First-principles data

Within r2SCAN, BaCaAu2Ge2 (P-3m1) is found to have a Fermi-level DOS including spin-orbit effects of 0.41 per eV per atom.
Within r2SCAN, CaSn5 (Cmmm) is found to have a Fermi-level DOS including spin-orbit effects of 0.46 per eV per atom.
Within r2SCAN, Ba3Pt2Ag3 (Cmcm) is found to have a Fermi-level DOS including spin-orbit effects of 0.27 per eV per atom.
Within r2SCAN, Mg3Pd12Bi (P4/mmm) is found to have a Fermi-level DOS including spin-orbit effects of 0.73 per eV per atom.
Gd6Ni2Sn (Immm) was studied in r2SCAN, where its Fermi-level DOS including spin-orbit effects equals 0.60 per eV per atom.
Sc4Au5Al (P4/mmm) was studied in r2SCAN, where its Fermi-level DOS including spin-orbit effects equals 0.55 per eV per atom.
Within r2SCAN, TiW (P21/m) is found to have a Fermi-level DOS including spin-orbit effects of 1.32 per eV per atom and a cohesive energy per atom with spin-orbit coupling (SOC) of 6.08 eV atom⁻¹.
K3In2Bi2 (Immm) was studied in r2SCAN+rVV10, where its Fermi-level DOS including spin-orbit effects equals 0.24 per eV per atom.
Mg8Pt2In (C2/m) was studied in r2SCAN, where its Fermi-level DOS including spin-orbit effects equals 0.32 per eV per atom.
Ta2VSe4 (C2/m) was studied in r2SCAN, where its Fermi-level DOS including spin-orbit effects equals 0.38 per eV per atom.
Within r2SCAN, SrAgAu2Ga (I-4m2) is found to have a Fermi-level DOS including spin-orbit effects of 0.32 per eV per atom.
Within r2SCAN, Hf2TiB2 (Immm) is found to have a Fermi-level DOS including spin-orbit effects of 0.35 per eV per atom and a cohesive energy per atom with spin-orbit coupling (SOC) of 6.42 eV atom⁻¹.
Within r2SCAN, MoCrCoIr (Pmmm) is found to have a Fermi-level DOS including spin-orbit effects of 0.81 per eV per atom.
Cu3Bi (P-3m1) was studied in r2SCAN+rVV10, where its Fermi-level DOS including spin-orbit effects equals 0.40 per eV per atom.
Within r2SCAN+rVV10, Ti2TeSe3 (Pm) is found to have a Fermi-level DOS including spin-orbit effects of 0.26 per eV per atom.
Within r2SCAN, Mg2Pt2Zn3 (C2/m) is found to have a Fermi-level DOS including spin-orbit effects of 0.22 per eV per atom and a cohesive energy per atom with spin-orbit coupling (SOC) of 3.13 eV atom⁻¹.